Computed values

Compound, Space group, Case, Theory, Remark, Result
Ag1 Cu1 Se4 Si1 Zn1, "I-4, No. 82", -1% biaxial strain in the (100) plane, DFT-HSE06, -, lowest zone-centre optic mode frequency (negative when imaginary) 50.38 1/cm
Ag1 Cu1 Hg1 Se1 Si1 Te3, "P1, No. 1", -, DFT-r2SCAN, -, lowest zone-centre optic mode frequency (negative when imaginary) 23.13 1/cm
S2 Sb2 Se1, "R-3m, No. 166", -2.25% biaxial strain in the (0001) plane, PET-MAD-S 1.6+D3(BJ) (machine-learned potential), -, lowest zone-centre optic mode frequency (negative when imaginary) 56.93 1/cm
Bi1 Lu1 O2 S1, "P3m1, No. 156", -, DFT-PBEsol, -, lowest zone-centre optic mode frequency (negative when imaginary) 82.72 1/cm; mean electronic dielectric constant ε_∞ 7.609; lattice thermal conductivity (κ_xx + κ_yy + κ_zz)/3 at 300 K 5.805 W/(m·K); κ_lat ⊥ c at 300 K 6.110 W/(m·K); c-axis component of the lattice thermal conductivity tensor at 300 K 5.195 W/(m·K); directionally averaged lattice thermal conductivity at 300 K without isotope scattering 5.810 W/(m·K)
L12 TiPd3, Pm-3m, -3% uniaxial strain along [111], MEAM (force field), -, lowest zone-centre optic mode frequency (negative when imaginary) 130.9 1/cm
Mo1 V5, "P-3m1, No. 164", -1.2% biaxial strain in the (0001) plane, PET-OMAD-S (machine-learned potential), -, lowest zone-centre optic mode frequency (negative when imaginary) 155.0 1/cm
pyrochlore Lu2V2O7, "Fd-3m, No. 227", +1.2% uniaxial strain along [110], MACE-MPA-0 (machine-learned potential), -, lowest zone-centre optic mode frequency (negative when imaginary) 37.11 1/cm
Al1 Pt2 Si2, "C2/m, No. 12", -, DFT-HSE06, -, lowest zone-centre optic mode frequency (negative when imaginary) 49.87 1/cm
Ir5 V3, "Amm2, No. 38", -, DFT-PBEsol, -, lowest zone-centre optic mode frequency (negative when imaginary) 98.08 1/cm
Hg1 Mg2 Sn1, "Fm-3m, No. 225", -, BLYP, -, lowest zone-centre optic mode frequency (negative when imaginary) 44.16 1/cm
Mn2 Ni3 Pt2 Ru3, "P4/mmm, No. 123", -, DFT-r2SCAN, doubtful, lowest zone-centre optic mode frequency (negative when imaginary) 53.80 1/cm
Hg1 In1 P1 Te1, "R3m, No. 160", +1.5% biaxial strain in the (10-10) plane, DFT-PBEsol, -, lowest zone-centre optic mode frequency (negative when imaginary) 30.57 1/cm